Computed values

r2SCAN+rVV10 run on triclinic C7H7KO6S [P-1], (001) facet, terminated by 2 O, with K beneath finished: shift of the outer O atoms toward the vacuum, relative to the slab midplane = -0.02 Å
r2SCAN+rVV10 run on niobium nitride (10-10) [P-6m2] on strontium telluride (100) [Fm-3m] finished: smallest cross-interface atomic separation = 2.98 Å, interfacial dipole = 1.12 eV
r2SCAN run on CaPt4Sn2 [P42/mnm] finished: intensity reflection coefficient at 450 nm = 51 %, intensity reflection coefficient at 550 nm = 55 %, intensity reflection coefficient at 633 nm = 59 %, intensity reflection coefficient at 650 nm = 59 %
r2SCAN+rVV10 with HSE06 band edges run on lanthanum chromite (001) [Pnma]/xenon (110) [Fm-3m] finished: valence band step from Xe to LaCrO3 = 1.84 eV, conduction band step from Xe to LaCrO3 = -0.72 eV